compound & space group & case & method & volume [Å3/atom] \\
\hline
SrPd$_{2}$AsP$_{3}$ & Imm2 & (010) biaxial strain, ε = -1.6% & HSE06 & 19.7 \\
ordered Ga$_{0.5}$Al$_{1.5}$O$_{3}$ & P$\bar{1}$ & - & r²SCAN & 8.8 \\
Ba$_{2}$Cu$_{2}$AsSbF$_{2}$ & P4mm & - & r²SCAN & 21.7 \\
carbon diselenide & Pa$\bar{3}$ & - & rVV10 & 28.9 \\